Calculated properties

DFT (PBEsol) run on ordered CdSe0.8Te0.2 (C2/m) finished: conventional cell volume = 467.0 Å³, number of atoms in the cell = 20
PBE+U run on Eu2Tl2In (Pbam) finished: conventional cell volume = 334.3 Å³, number of atoms in the cell = 10, volume per atom = 33.43 Å³